Al2Cu4In2La3 (space group Fmm2) | PBEsol | unit cell volume (Z = 4): 928.9 Å³
cubic AlP | PBEsol | unit cell volume (Z = 4): 163.8 Å³
Ga4Sb3As (space group R3m) | PBEsol | unit cell volume (hexagonal axes): 651.1 Å³ | number of atoms in the cell: 24 | volume per atom: 27.13 Å³
BaBi2In3 (space group C2/m) | r²SCAN+rVV10 | unit cell volume: 774.2 Å³ | number of atoms in the cell: 24
In2IrSr (space group Cmcm) | LDA | unit cell volume: 361.3 Å³ | number of atoms in the cell: 16 | volume per atom: 22.58 Å³
B4Nb3 (space group Immm) | vdW-DF | unit cell volume (Z = 2): 151.0 Å³ | volume per atom: 10.79 Å³
Li2YAlSeS3 (space group Pm) | PBEsol | unit cell volume (8 atoms): 147.1 Å³ | volume per atom: 18.38 Å³
I2Pb (space group P4/nmm) | r²SCAN+rVV10 | unit cell volume (6 atoms): 230.2 Å³
NbV2O6 (space group P1) | r²SCAN+U | unit cell volume: 103.0 Å³ | number of formula units Z: 1
1H-CaAlSi (space group P-6m2) | MACE-MPA-0 (machine-learned potential) | unit cell volume: 67.09 Å³ | number of formula units Z: 1 | volume per atom: 22.36 Å³
Co6Ge6Ti (space group P6/mmm) | r2SCAN | unit cell volume: 163.8 Å³ | number of formula units Z: 1
ordered Cs1.5Na0.5HgF4 (space group P-3m1) | r2SCAN | unit cell volume: 292.3 Å³ | number of atoms in the cell: 14 | volume per atom: 20.88 Å³
Cd2MgSSe2 (space group P3m1) | r²SCAN+rVV10 | unit cell volume: 158.4 Å³ | number of formula units Z: 1
weissbergite (S2SbTl) (space group P-1) | OFR2 | unit cell volume (Z = 4): 424.8 Å³ | volume per atom: 26.55 Å³
CuInMg2S4 (space group I-42m) | LDA | unit cell volume: 335.2 Å³ | number of atoms in the cell: 16 | volume per atom: 20.95 Å³
C12H12Ag2N8Zn (space group P-421c) | r²SCAN+rVV10 | unit cell volume (Z = 2): 759.5 Å³ | volume per atom: 10.85 Å³
klockmannite CuSe (space group P63/mmc) | LDA | unit cell volume (Z = 6): 224.2 Å³
AlAs2Ga (space group P3m1) | MACE-MPA-0+D3(BJ) (machine-learned potential) | unit cell volume: 183.4 Å³ | number of formula units Z: 2 | volume per atom: 22.92 Å³
AlInMnSe4 (space group I-4) | r²SCAN+rVV10 | unit cell volume: 369.9 Å³ | number of formula units Z: 2 | volume per atom: 26.42 Å³
FeO6SnSr2 (space group P4/mmm) | r²SCAN+U | unit cell volume (10 atoms): 124.6 Å³
Mo4SSe9Ti (space group P3m1) | r²SCAN+rVV10 | unit cell volume (15 atoms): 307.5 Å³
O6Sc5 (space group C2/m) | r2SCAN | unit cell volume (Z = 2): 254.5 Å³
S12Sn5Ti3 (space group Pm) | r²SCAN+rVV10 | unit cell volume: 441.4 Å³ | number of formula units Z: 1
GaO3Sc (space group R3c) | PBEsol | unit cell volume (hexagonal axes, Z = 6): 317.3 Å³